rhombohedral Ba<sub>3</sub>SrBiO<sub>6</sub> (R-3) by r²SCAN → lattice vibrational entropy at 50 K 42 J/(mol K), lattice vibrational entropy at 100 K 120 J/(mol K), lattice vibrational entropy at 200 K 250 J/(mol K), lattice vibrational entropy at 298 K 343 J/(mol K), lattice vibrational entropy at 600 K 524 J/(mol K), lattice vibrational entropy at 1000 K 661 J/(mol K)
orthorhombic InSe (Pmmn) by r2SCAN+rVV10 → lattice vibrational entropy at 50 K 19.2 J/(mol K), lattice vibrational entropy at 100 K 41.4 J/(mol K), lattice vibrational entropy at 200 K 71.4 J/(mol K), lattice vibrational entropy at 298 K 90.2 J/(mol K), lattice vibrational entropy at 600 K 124.6 J/(mol K), lattice vibrational entropy at 1000 K 150.0 J/(mol K) [experimental value: InSe (phase not stated): standard entropy 83.9 J/(mol K) (powder, 298.15 K, third-law, low-temperature calorimetry)]